Computed values

Q: What does r2SCAN+rVV10 give for monoclinic Y₆Sb₃PSe₂ (space group C2/m, #12)?
A: The width of hyperbolic range is 0.00 eV and the mean interband ε2 from 800 to 2500 nm is 3.4.

Task: estimate the DFT (PBEsol) result for cubic ScPdNi₄ (space group F4̄3m, #216).
Answer: lowest optical phonon at the zone centre (negative if imaginary) 122.5 cm⁻¹

Q: What does GW (G0W0@r2SCAN) give for tetragonal CdIn₂SiAs₄ (space group I4̄2m, #121)?
A: The calculated band gap is 1.00 eV.

Task: estimate the r2SCAN meta-GGA result for hexagonal CaRh₃GaGe (space group P6̄m2, #187).
Answer: lattice constant a 5.653 Å, lattice constant c 3.707 Å, density 7.951 g/cm³ and mean distance to the nearest neighbour 2.599 Å